Crystal; Space group; Method; Remark; Result
ZnCr2Se2S2; F-43m; r2SCAN; -; "largest atomic moment 2.77 μB; magnetisation 0.00 T; lead of parallel spins over the best other order -14 meV per magnetic atom"
Ti3Mn3BP2; P-62m; r2SCAN; -; "largest atomic moment 2.29 μB; magnetisation 0.00 T; size of the spin polarisation at Fermi level 0.0 %; lead of parallel spins over the best other order -27 meV per magnetic atom"
Heusler Co2MnSb; Fm-3m; r2SCAN; -; "largest atomic moment 3.60 μB; magnetisation 1.31 T; lead of parallel spins over the best other order 210 meV per magnetic atom"
Tl2CuFeO5; P-6m2; r2SCAN; -; "largest atomic moment 3.72 μB; magnetisation 0.00 T; size of the spin polarisation at Fermi level 0.0 %; lead of parallel spins over the best other order -209 meV per magnetic atom"
BaNiMn2O6; C2/m; PBE; -; "largest atomic moment 2.41 μB; magnetisation 0.34 T; lead of parallel spins over the best other order -59 meV per magnetic atom"
CoFeO3; R-3; r2SCAN+rVV10; -; "largest atomic moment 3.71 μB; magnetisation 0.00 T; lead of parallel spins over the best other order -68 meV per magnetic atom"
URuB4; Cmmm; r2SCAN; -; "largest atomic moment 1.53 μB; magnetisation 0.00 T; size of the spin polarisation at Fermi level 0.0 %; lead of parallel spins over the best other order -5 meV per magnetic atom"
Dy4TiS6; C2/m; r2SCAN; 4f moments left out; "largest atomic moment 1.42 μB; magnetisation 0.09 T; size of the spin polarisation at Fermi level 12 %; lead of parallel spins over the best other order 15 meV per magnetic atom"
CaMn4Au3O12; Im-3; r2SCAN+U; -; "largest atomic moment 3.40 μB; magnetisation 0.82 T; size of the spin polarisation at Fermi level 100 %; lead of parallel spins over the best other order 47 meV per magnetic atom"
GdTe2; Pbcm; r2SCAN; -; "largest atomic moment 7.04 μB; magnetisation 0.00 T; size of the spin polarisation at Fermi level 0.0 %; lead of parallel spins over the best other order -1 meV per magnetic atom"
Zr2FeH2; I4/mmm; r2SCAN; -; "largest atomic moment 1.83 μB; magnetisation 0.00 T; size of the spin polarisation at Fermi level 0.0 %; lead of parallel spins over the best other order -11 meV per magnetic atom"
MnSb2S4; P21/m; r2SCAN+rVV10; -; "largest atomic moment 4.26 μB; magnetisation 0.00 T; lead of parallel spins over the best other order -13.1 meV per magnetic atom"